DFT results

a dielectric-dependent hybrid+SOC run on β-Ga1.75Al0.25O3/β-Al0.75In0.5Ga0.75O3 heterojunction, pseudomorphic on β-Al0.75In0.5Ga0.75O3(001) (remark: this method failed a lab check: barrier for holes) finished: valence band discontinuity ΔEv (positive if higher in β-Ga1.75Al0.25O3) = 0.008 eV
r2SCAN meta-GGA run on HfMoGa (Imma) finished: E_form = -0.36 eV per atom
r2SCAN+D4 run on zincite (ZnO) finished: compression modulus = 153 GPa [observed: bulk modulus 139.4 GPa (zincite, polycrystal, 298 K, adiabatic, 99% dense, ultrasonic interferometry)]
r2SCAN meta-GGA run on Sn3Ge (No. 115), (101) surface, a half-occupied layer of Sn termination above SnGe and, on the other side, a half-occupied layer of Sn termination above Sn and SnGe finished: averaged surface energy E_surf = 0.77 J m-2, mean direction-averaged surface stress (tensile positive) = 0.9 N/m
r2SCAN meta-GGA run on Au5Zn3In (No. 193) finished: average volume per atom = 17.0 Å³ per atom
r2SCAN meta-GGA run on CuGaCl4 (Pna21) finished: hole mass along the a-axis = 17 m₀, hole effective mass along [010] = 48 m₀
r2SCAN+U run on KFe(SO4)2·H2O (P21/m) finished: largest magnetic moment from the spin density integrated over an atomic sphere = 4.04 Bohr magnetons
r2SCAN+U run on KLiNp2Br8 (No. 2) finished: neptunium site moment = 3.76 Bohr magnetons
r2SCAN meta-GGA run on Ca2SiS4 (P21/m) finished: E_form = -1.73 eV per atom
HSE12s run on Ba2HfGeO6 (No. 123) finished: lowest photon energy hν with α ≥ 10 μm⁻¹ = 6.225 eV, reflectance at 589 nm = 11.12 %, n at 589 nm = 2.001, extinction coefficient k at 589 nm = 0.000, n at 193 nm = 2.486, extinction coefficient k at 193 nm = 0.215
r2SCAN meta-GGA run on NiCu4 (No. 166) finished: average atomic basin volume of nickel from Bader analysis = 11.2 Å³, average atomic basin volume of copper from Bader analysis = 11.2 Å³
r2SCAN meta-GGA run on KCd(NO2)3 (R3) (remark: signs depend on the cell's orientation) finished: SHG tensor component d33 = -7.63 pm/V, SHG tensor component d31 = -2.95 pm/V, SHG tensor component d22 = -0.28 pm/V, SHG tensor component d11 = 0.22 pm/V
r2SCAN+rVV10 run on Cr2Te2Se (No. 166) finished: absolute value of the spin moment μS at the Cr site (SOC included) = 3.17 Bohr magnetons, absolute value of the spin moment μS at the Te site (SOC included) = 0.22 Bohr magnetons
r2SCAN meta-GGA run on RhPTe (No. 61), 300 K finished: frequency at 50% cumulative lattice thermal conductivity for 100 nm grains = 89 cm⁻¹, frequency at 90% cumulative lattice thermal conductivity for 100 nm grains = 145 cm⁻¹
r2SCAN meta-GGA run on BiMoO4F (No. 12) finished: average volume per atom = 17.7 Å³ per atom
r2SCAN meta-GGA run on Sr2Ru2P2N (No. 12) finished: ε1 at 633 nm = 0.50, ε2 at 633 nm = 13
r2SCAN meta-GGA run on AlPO4 (P-1) finished: E_hull = 18 meV atom⁻¹, atomisation energy per atom = 5.90 eV per atom, volumetric mass density = 1.65 g/cm^3 [observed: AlPO4 (phase not stated): density 2.59 g/cm³ (288 to 298 K)]
r2SCAN+D4 run on ScSbS3 (No. 62), (001) surface finished: surface IP = 6.05 eV
r2SCAN meta-GGA run on KCO2N5 (No. 14) finished: elastic stiffness C44 = 2.6 GPa, elastic stiffness C55 = 9.6 GPa, elastic stiffness C66 = 12.4 GPa, elastic stiffness C15 = -8.1 GPa, elastic stiffness C25 = -2.4 GPa, elastic stiffness C35 = -5.8 GPa
r2SCAN meta-GGA run on C15 TiFe2 (Fd-3m) finished: E_form = -0.22 eV per atom [observed: TiFe2 (P63/mmc): formation enthalpy -87.4 kJ/mol]
r2SCAN meta-GGA run on Ti2AuB2 (No. 65) finished: absolute value of eQV_zz/h at the boron nucleus = 0.597 MHz, highest pure quadrupole resonance frequency of boron = 0.305 MHz
r2SCAN meta-GGA run on Cs2YbF5 (No. 12) finished: E_hull = 0.0 meV atom⁻¹, atomisation energy per atom = 4.55 eV per atom, volumetric mass density = 5.31 g/cm^3, formation energy per atom including spin-orbit coupling = -3.589 eV per atom
r2SCAN meta-GGA run on Th2PuP3 (No. 71) finished: absolute value of the spin moment μS at the Pu site (SOC included) = 4.62 Bohr magnetons
r2SCAN+rVV10 run on melt-quenched amorphous 44.9Nb2O5–33.3TiO2–21.7ZrO2 (mol%) (remark: a learned potential made the glass; this method failed its lab check; its conductivities tend to be low) finished: kAF (T = 300 K) = 0.882 W/mK, thermal diffusivity κ/(ρc) at 300 K = 0.386 mm²/s
vdW-DF3-opt2 run on Cd3SeC3 (No. 187) finished: E_form = 0.80 eV per atom
r2SCAN with hybrid band edges run on amorphous Ge0.5Hf0.5O1.45N0.36 on GaN (remark: a learned potential made the glass) finished: VBO (barrier for holes) = 0.482 eV
r2SCAN+U run on RaCoF6 (No. 12) finished: E_hull = 0.0 meV atom⁻¹, volumetric mass density = 5.77 g/cm^3, formation energy per atom including spin-orbit coupling = -2.772 eV per atom
r2SCAN meta-GGA run on KCr3S5 (No. 12) finished: net spin moment = 0.00 μB/atom
r2SCAN meta-GGA run on Ag2Ga2TeS3 (No. 5) finished: average self-force constant of Ag = 43 N/m, average self-force constant of Ga = 159 N/m, average self-force constant of Te = 133 N/m, average self-force constant of S = 136 N/m
DFT-LDA run on Ta2MoFe (No. 225), (110) surface, 8.8 Å slab finished: near-Fermi-level density of states (DOS, window half-width ≈ 0.2 eV) = 0.895 states/eV per atom
r2SCAN+U run on KCo(CO3)(PO4) (No. 2) finished: energy separation between the spin-up and spin-down valence band maxima = 0.10 eV, spin splitting between the conduction band edges = 0.45 eV
r2SCAN+rVV10 shifted to the HSE06 gap run on Rb3TlTe2 (No. 72) finished: calculated absorption threshold measured from the band-gap energy = 0.24 eV, threshold energy for direct absorption of 10 per micrometer = 2.55 eV, direct optical absorption coefficient α at λ = 589 nm = 3.3 per μm, ideal solar cell efficiency for a 0.5 μm thick absorber with direct absorption only = 21.7 %